DFT results

Crystal  Space group  Case  Functional  Remark  Result
monoclinic AuCu$_{2}$Pt$_{8}$  #12  -  DFT-r2SCAN  -  mean interband ε2 from 800 to 2500 nm 87
orthorhombic SnInY$_{2}$  #38  -  DFT-PBEsol  -  lowest optical phonon at the zone centre (negative if imaginary) 61.21 cm⁻¹; electron-phonon coupling constant λ 0.327; electrons' mean free path at 300 K 5.888 nm
cubic TaK$_{3}$Po$_{4}$  #217  -  r2SCAN+rVV10  -  cohesive energy 3.29 eV/atom; density 5.89 g/cm³; formation energy with spin-orbit coupling -0.604 eV/atom
tetragonal Cu$_{2}$Sc$_{3}$  #127  -  DFT-r2SCAN  -  magnetisation 0.17 T; spin polarisation at Fermi level -6 %
CdMoTeO6  P-421m  N on O's site, site 4e at 0.28 0.78 0.79  r2SCAN+rVV10 with HSE06 band edges  further charges may be stable  zero phonon line (electron capture at charge 0) 2.88 eV; relaxation energy (electron capture at charge 0) 0.97 eV; mean phonon energy (electron capture at charge 0) 57 meV; lower bound on the Huang Rhys factor (electron capture at charge 0) 16.9; classical barrier to nonradiative capture (electron capture at charge 0) 0.94 eV; emission peak if radiative (electron capture at charge 0) 1.91 eV
tetragonal TaP (tantalum monophosphide)  #109  under uniaxial strain of +1.6% in the [110] direction  HISS+SOC  -  volume 16 Å³/atom
monoclinic AgRu$_{2}$La$_{6}$  #12  -  DFT-r2SCAN  -  colour CIELAB (L*) 79; colour CIELAB (a*) -1; colour CIELAB (b*) 0.00; colour CIELAB (C*) 1
hexagonal VMgB$_{4}$  #191  -  DFT-r2SCAN  -  elastic constant (C11) 587 GPa; elastic constant (C12) 50.3 GPa; elastic constant (C13) 31.2 GPa; elastic constant (C33) 386 GPa; elastic constant (C44) 109 GPa
rhombohedral NdCeN$_{2}$  #166  -  DFT-r2SCAN  -  net moment without the 4f moments of Nd 0.00 μB per formula unit
monoclinic N$_{3}$SO$_{2}$F (fluorosulfonyl azide)  #9  -  r2SCAN+rVV10  -  calculated least direct gap 4.95 eV
monoclinic MoW$_{2}$TaP$_{4}$  #5  -  DFT-PBEsol  -  volume 15 Å³/atom
Ga2NP  Pmn21  -  PET-OMAD-S (machine-learned potential)  -  shear modulus (Hill average) 57.70 GPa; Young's modulus (Hill average) 148.0 GPa; Poisson's ratio (Hill average) 0.282; Vickers hardness (empirical estimate) 8.712 GPa; longitudinal speed of sound in a polycrystal 6.154 km/s; transverse speed of sound in a polycrystal 3.388 km/s
monoclinic NdLa$_{2}$K$_{3}$O$_{6}$  #12  -  DFT-HSE06  4f levels left out  calculated band gap 5.2 eV
monoclinic NiFeAs$_{2}$  #11  -  DFT-r2SCAN  -  calculated band gap 0.0 eV
orthorhombic Ru$_{6}$MnTi$_{5}$  #71  -  DFT-r2SCAN  -  elastic constant (C11) 364 GPa; elastic constant (C12) 133 GPa; elastic constant (C13) 171 GPa; elastic constant (C22) 401 GPa; elastic constant (C23) 133 GPa; elastic constant (C33) 366 GPa
hexagonal In$_{3}$Pd$_{2}$RuMg$_{3}$  #189  -  DFT-r2SCAN  -  electrons per atom (filled shells, Ru 4d) 7.7; band centre from the Fermi level (filled shells, Ru 4d) -1.71 eV; electrons per atom (filled shells, Pd 4d) 9.5; band centre from the Fermi level (filled shells, Pd 4d) -2.99 eV; electrons per atom (filled shells, In 5s) 1.3; band centre from the Fermi level (filled shells, In 5s) -5.87 eV
Ag2HgCl4  I-4  -  r2SCAN+rVV10  -  distance to the next valence band 0.23 eV
SrHg2In2  I4/mmm  -  DFT-r2SCAN  -  permittivity at 633 nm (ε1) -6.3; permittivity at 633 nm (ε2) 20
monoclinic BiCsO$_{2}$  #15  -  DFT-r2SCAN  -  formation energy -1.5 eV/atom
rhombohedral CoV$_{3}$Hf$_{2}$  #166  under uniaxial strain of -2% in the [11$\bar{2}$0] direction  DFT-PBEsol  -  lowest optical phonon at the zone centre (negative if imaginary) 113.2 cm⁻¹
Ba2NF  R-3m  holes  r2SCAN + spin-orbit coupling  The undoped crystal's own electrons and holes change the coefficient by 10 μV/K or more up to 10¹⁹ per cm³ at 900 K, and the second set's often at heavier doping and lower temperature too. Those values, of which some even have their sign reversed, hang on the gap, and on giving electrons and holes the same relaxation time. r2SCAN usually makes a gap too narrow. HSE06 gives these bands a gap of 1.89 eV  Seebeck coefficient at 300 K (doping 1e+18 per cm³) 798 μV/K; Seebeck coefficient at 300 K (doping 1e+19 per cm³) 599 μV/K; Seebeck coefficient at 300 K (doping 1e+20 per cm³) 402 μV/K; Seebeck coefficient at 300 K (doping 1e+21 per cm³) 206 μV/K
cubic Co$_{3}$Te$_{4}$  #227  -  DFT-r2SCAN  -  volume 22 Å³/atom
hexagonal Ga$_{2}$Rh$_{3}$Ba  #191  -  DFT-r2SCAN  -  plasma energy (a) 3.6 eV; plasma energy (c) 7.5 eV
β-trisilicon tetranitride  #176  silicon-site phosphorus (P$_{\mathrm{Si}}$)  DFT-HSE06  some electrons of P_Si(-3) may be the host's own  metastable transition level above valence band (-2/-3) 4.70 eV; metastable transition level below conduction band (-2/-3) 1.08 eV
hexagonal CuNi$_{5}$Ge$_{3}$  #193  -  DFT-r2SCAN  -  density 9.08 g/cm³; energy above competing phases 42 meV/atom; cohesive energy 4.51 eV/atom; states at Fermi level 0.44 per eV per atom
trigonal VPbTlBr$_{6}$  #149  -  r2SCAN+U+rVV10  -  energy above hull 63 meV/atom; density 5.07 g/cm³; formation energy with spin-orbit coupling -0.926 eV/atom
monoclinic PdBaIO$_{6}$  #5  -  r2SCAN shifted to the HSE06 gap  -  calculated onset above band gap 0.11 eV; onset of direct absorption at 10 per μm 2.50 eV; direct absorption at 589 nm 0.00 per μm; efficiency of an ideal solar cell 0.5 μm thick by direct absorption 10.5 %
cinnabar-type mercuric selenide  #154  native selenium interstitial (Se$_{\mathrm{i}}$)  r2SCAN+rVV10 with HSE06 band edges  -  unpaired electrons (charge +2) 0.00; unpaired electrons (charge +1) 1; unpaired electrons (charge 0) 0.00
rhombohedral GaScB$_{2}$O$_{6}$  #148  -  DFT-r2SCAN  -  hole mass (harmonic mean over directions) 2.083 m_e; shear modulus (Hill average) 100.5 GPa; Young's modulus (Hill average) 257.2 GPa; elastic constant C11 401.2 GPa; elastic constant C12 146.7 GPa
monoclinic CoCuF$_{6}$  #12  -  r2SCAN+U+rVV10  -  volume 11 Å³/atom
tetragonal YbVO$_{4}$ (ytterbium vanadate)  #141  -  r2SCAN+D3  -  formation energy -3.1 eV/atom
monoclinic Ca$_{5}$Si$_{2}$N$_{6}$  #12  native nitrogen interstitial (N$_{\mathrm{i}}$)  DFT-HSE06  further charges may be stable  transition level above valence band (+3/+1) 0.00 eV; transition level below conduction band (+3/+1) 3.72 eV; transition level above valence band (+1/0) 0.74 eV; transition level below conduction band (+1/0) 2.98 eV; transition level above valence band (0/-1) 1.61 eV; transition level below conduction band (0/-1) 2.11 eV